Computed values

| Formula | Space group | Case | Theory | Remark | Result |
|---|---|---|---|---|---|
| trigonal TiNbNi2Zn2 | P-3m1 | 5 GPa | PBEsol | - | volume 12.8 Å³ per atom |
| tetragonal NiFeGaO4 | P4122 | - | r2SCAN+U and HSE06 | - | largest shear thickness coupling k2 0.0 %; largest clamped film e31f 0.00 C/m²; largest harvesting figure 0 GPa |
| orthorhombic CdBe2Se3 | Fdd2 | fluorine-for-selenium substitution, 16b site (0.03, 0.42, 0.62) | r2SCAN with HSE06 band edges | further charges may be stable | zero phonon line (hole capture at charge -1) 1.74 eV; relaxation energy (hole capture at charge -1) 0.49 eV; mean phonon energy (hole capture at charge -1) 30 meV; lower bound on the Huang Rhys factor (hole capture at charge -1) 16.2; classical barrier to nonradiative capture (hole capture at charge -1) 0.78 eV; emission peak if radiative (hole capture at charge -1) 1.24 eV |
| tetragonal YTaO4 | I41/a | magnesium-for-yttrium substitution, optimal growth conditions for forming the defect | r2SCAN with HSE06 band edges | - | formation energy with Fermi level in mid gap 0.64 eV |
| AgCuBrCl2 | P-1 | - | r2SCAN+rVV10 | - | net magnetic moment 0.00 μB per atom |
| MgVSiO4 | Cmcm | - | HSE06 | - | calculated least direct gap 2.91 eV |
| cubic SrPd4F12 | Im-3 | - | r²SCAN | - | formation energy -1.91 eV per atom |
| BaNiF6(10-10) covered by SrO2(001) | - | - | r2SCAN+rVV10 | - | work of separation 0.71 J/m²; shortest distance across 2.42 Å; interface dipole -2.16 eV |